{"compound": "In5N2P2Sb", "space_group": "R3m", "system": "at 4 GPa", "method": "SevenNet-l3i5+D3(BJ) (machine-learned potential)", "average volume per atom [Å³ per atom]": 21.3}
{"compound": "C12H16CdK2N12O16", "space_group": "No. 12", "method": "DFT (r2SCAN)", "r2SCAN Eg w/o SOC [eV]": 5.07}
{"compound": "Pb2OsF8", "space_group": "P-1", "method": "r2SCAN+rVV10", "dNN(Os–F) [Å]": 1.89, "dNN(Pb–F) [Å]": 2.30}
{"compound": "BaMg2P2", "space_group": "P-3m1", "system": "Mg vacancy", "method": "r2SCAN+rVV10 with HSE06 band edges", "spectral width of the emission at room temperature (e⁻ capture, initial q = -1) [eV]": 0.31}
{"compound": "Mg3InAl intermetallic", "space_group": "No. 62", "method": "DFT (r2SCAN)", "intensity reflection coefficient at 450 nm [%]": 85, "intensity reflection coefficient at 550 nm [%]": 85, "intensity reflection coefficient at 633 nm [%]": 85, "intensity reflection coefficient at 650 nm [%]": 85}
{"compound": "lanthanum hafnate pyrochlore", "method": "DFT (r2SCAN)", "me* [m_0]": 4.40}
{"compound": "SrGe2O5", "space_group": "No. 64", "method": "DFT (r2SCAN)", "ion-clamped dielectric constant (r²SCAN)": 3.62}
{"compound": "RbSbB2O6", "space_group": "No. 9", "method": "r2SCAN + SOC", "SOC-induced valence-band spin splitting [meV]": 0.00, "conduction-band spin splitting [meV]": 0.00}